Calculated properties

With PBEsol, we obtain for MgHgZnS3 (P3m1) an elastic Debye temperature of 243.4 K.
Calculations on ScWN3 (P21/m) with PBEsol yield an elastic Debye temperature of 410.2 K.
Calculations on RbAuTeSe2 (C2/c) (on the lattice of CsAuTeSe2) with PBEsol yield an elastic Debye temperature of 110.5 K.
Calculations on rhombohedral MgSc2GeO6 (R-3, No. 148) with PBEsol yield an elastic Debye temperature of 651.6 K.
With SevenNet-0 (machine-learned potential), we obtain for monoclinic ordered LaCN2Br0.5Cl0.5 (Pm, No. 6) (superlattice with 1/1 periodicity) an elastic Debye temperature of 309.8 K.
With PBEsol, we obtain for tetragonal ordered Ga0.2Al0.8P (I-4m2, No. 119) (in the GaAl4As5 lattice) an elastic Debye temperature of 491.9 K.
With PBEsol, we obtain for monoclinic SrPdGa2Si (C2, No. 5) an elastic Debye temperature of 304.8 K.
Calculations on NiAgSe3 (C2/m) with PBEsol yield an elastic Debye temperature of 222.9 K.